Simulation summary

Ca3MoO6 [R-3] was studied in DFT-r2SCAN, where its formation enthalpy equals -2.94 eV per atom.

Within DFT (LDA), GaB2P3 [P3m1] (-1.6% biaxial strain in the (0001) plane) (remark: doubtful: the k-mesh, or the interpolation on it, may be too coarse) is found to have a mean in-plane normal stress in the tension-positive convention of -4.178 GPa.